| compound | symmetry | case | method | result |
|---|---|---|---|---|
| Nb8Ti | I4/mmm | - | GGA-PBEsol | mean density of states in a window of roughly ±0.2 eV centred on E_F 1.546 states/eV per atom |
| B2 PdCu | Pm-3m | Mg_Pd, 6.25% Mg substitution | HSEsol | mean density of states in a window of roughly ±0.4 eV centred on E_F 0.221 states/eV per atom |
| FeInUS3 | Cmcm | - | HSE | calculated E_g (one spin channel) 2.81 eV |
| Sc2YAlO6 | R-3 | - | GGA-PBEsol | static refractive index n(0) averaged over directions 2.065; n_e − n_o -0.228 |